Li3NbO4 (space group Pmn21) / r²SCAN (remark: without LO-TO splitting) / highest phonon wavenumber at q = 0 (without LO–TO splitting): 826 cm-1
ordered Cd0.4Hg0.4Zn0.2S (space group R3m), biaxially strained by +1.5% in the (0001) plane, cell otherwise fixed / GGA-PBEsol (remark: without LO-TO splitting) / highest phonon wavenumber at q = 0 (without LO–TO splitting): 309 cm-1
SrCu6F8 (space group R-3) / PET-MAD-S 1.6 (machine-learned potential) (remark: without LO-TO splitting) / highest phonon wavenumber at q = 0 (without LO–TO splitting): 405 cm-1
Ga7P2Bi2Sb3 (space group R3m) / SevenNet-l3i5 (machine-learned potential) (remark: without LO-TO splitting) / highest phonon wavenumber at q = 0 (without LO–TO splitting): 327 cm-1
calcium bromapatite (Ca5(PO4)3Br) / r²SCAN (remark: without LO-TO splitting) / highest phonon wavenumber at q = 0 (without LO–TO splitting): 1141 cm-1
SrPb3S4 (space group Cmmm) / r²SCAN (remark: without LO-TO splitting) / highest phonon wavenumber at q = 0 (without LO–TO splitting): 248 cm-1
K2Fe(SO4)F3 (space group Pbcn) / r2SCAN+U (remark: without LO-TO splitting) / highest phonon wavenumber at q = 0 (without LO–TO splitting): 1260 cm-1
AlCu (space group P6/mmm), uniaxially strained by -2.4% along [1-100] / SevenNet-0 (machine-learned potential) (remark: without LO-TO splitting) / highest phonon wavenumber at q = 0 (without LO–TO splitting): 348 cm-1
Si3NbC2N2 (space group R3m) / PET-OMat-S (machine-learned potential) (remark: without LO-TO splitting) / highest phonon wavenumber at q = 0 (without LO–TO splitting): 711 cm-1
Mg4ZnSe5 (space group R3m) / HSEsol (remark: without LO-TO splitting) / highest phonon wavenumber at q = 0 (without LO–TO splitting): 339 cm-1
ordered TiSi0.5Ge0.5O4 (space group I-4m2) / SevenNet-0 (machine-learned potential) (remark: without LO-TO splitting) / highest phonon wavenumber at q = 0 (without LO–TO splitting): 930 cm-1
SOBr2 (space group P21/m) / rVV10 (remark: without LO-TO splitting) / highest phonon wavenumber at q = 0 (without LO–TO splitting): 1150 cm-1
CuIn3N2S2 (space group P-4m2) / HSE (remark: without LO-TO splitting) / highest phonon wavenumber at q = 0 (without LO–TO splitting): 533 cm-1
Sc2CoAgAl4 (space group Amm2) / SevenNet-0 (machine-learned potential) (remark: without LO-TO splitting) / highest phonon wavenumber at q = 0 (without LO–TO splitting): 379 cm-1
ordered Sc0.25In0.25Al0.5N (space group P2/m) / MACE-MPA-0 (machine-learned potential) (remark: without LO-TO splitting) / highest phonon wavenumber at q = 0 (without LO–TO splitting): 612 cm-1
MnF2 (space group Pbcn) / r2SCAN+U (remark: without LO-TO splitting) / highest phonon wavenumber at q = 0 (without LO–TO splitting): 472 cm-1; vs observed: MnF2 (rutile, P42/mnm): highest zone-centre phonon = 476 cm⁻¹ (single crystal, 298 K, B2g, highest Raman-active mode; infrared modes not listed, Raman scattering)